DFT results

* scandium aluminum nitride (ScAlN2) (space group P-4m2), (001)-plane biaxial strain: +2%: GGA-PBEsol wavenumber of the lowest-lying optical phonon at the Brillouin zone centre (negative if imaginary) 281.7 cm-1, average lattice thermal conductivity at 300 K 75.37 W m⁻¹ K⁻¹, lattice thermal conductivity perpendicular to the c axis at 300 K 85.76 W m⁻¹ K⁻¹, c-axis lattice thermal conductivity at 300 K 54.59 W m⁻¹ K⁻¹, average κL at 300 K (isotopically pure) 75.42 W m⁻¹ K⁻¹
* yttrium platinum aluminum germanide (Y3PtAl3Ge2) (space group P-62m), neutral germanium-on-aluminum antisite (Ge_Al), 27-site supercell, all Δμ = 0 relative to the elemental phases: GGA-PBEsol defect formation energy 0.62 eV
* calcium scandium osmium oxide (Ca2ScOsO6) (space group P2_1/c): r²SCAN maximum phonon wavenumber 789 cm-1, first moment of the normalized phonon density of states 345 cm-1, Debye temperature from the mean phonon frequency 662 K, largest gap in the vibrational density of states (VDOS) 89 cm-1, zero-point energy 64.2 meV atom⁻¹, specific heat at constant volume at 298 K 0.473 kJ/(kg K)
* lithium cerium nitride (LiCe2N3) (space group Immm): r²SCAN mean atoms-in-molecules (AIM) basin volume for Li 4.0 Å³, mean atoms-in-molecules (AIM) basin volume for Ce 17.0 Å³, mean atoms-in-molecules (AIM) basin volume for N 17.4 Å³
* lutetium tantalum nitride (LuTaN2) (space group P6_3/mmc): GGA-PBEsol wavenumber of the lowest-lying optical phonon at the Brillouin zone centre (negative if imaginary) 87.42 cm-1
* strontium platinum titanium oxide (Sr2PtTiO6) (space group I4/m), holes: HSE06+SOC maximum PF/τ at 300 K 20 ×10¹⁰ W/(m K² s), maximum PF/τ at 600 K 37 ×10¹⁰ W/(m K² s), maximum PF/τ at 900 K 45 ×10¹⁰ W/(m K² s)
* Ca3GeN3 (space group R-3), holes: r2SCAN+SOC (remark: The undoped crystal's own electrons and holes change the coefficient by 10 μV/K or more up to 10¹⁸ per cm³ at 600 K and up to 10¹⁹ at 900 K, and the second set's often at heavier doping and lower temperature too. Those values, of which some even have their sign reversed, hang on the gap, and on giving electrons and holes the same relaxation time. r2SCAN usually makes a gap too narrow. HSE06 gives these bands a gap of 1.26 eV) S (900 K, doping 1e+18 cm⁻³) -31 μV K⁻¹, S (900 K, doping 1e+19 cm⁻³) 467 μV K⁻¹, S (900 K, doping 1e+20 cm⁻³) 354 μV K⁻¹, S (900 K, doping 1e+21 cm⁻³) 158 μV K⁻¹
* Rb-Al-Bi compound Rb3AlBi2 (space group Ibam): r2SCAN+rVV10 computed electronic band gap 0.39 eV
* yttrium scandium aluminum nitride (YSc2AlN) (space group P4/mmm): r²SCAN E_form -1.12 eV/atom
* Ca2CuScO3Se (space group P4/nmm): r²SCAN main component Vzz of the EFG tensor at Cu -0.32 ×10²¹ V/m², electric field gradient asymmetry η at the copper nucleus 0.00, absolute value of eQV_zz/h at the copper nucleus 1.71 MHz, frequency of the uppermost Cu NQR line 0.857 MHz, main component Vzz of the EFG tensor at Sc 6.44 ×10²¹ V/m², electric field gradient asymmetry η at the scandium nucleus 0.00
* SrCa3Cr4O8 (space group Pmm2): r2SCAN+U maximum magnetic moment on an individual atom 2.80 Bohr magnetons, μ0M 0.00 T, E(lowest non-FM order) − E(FM) -255 meV per magnetic atom
* barium praseodymium copper oxide (BaPr2CuO5) (space group P4/mbm): r²SCAN u_rms,∥c(O, 298 K) 0.087 angstrom, rms thermal displacement of O atoms normal to the c axis at 298 K 0.094 angstrom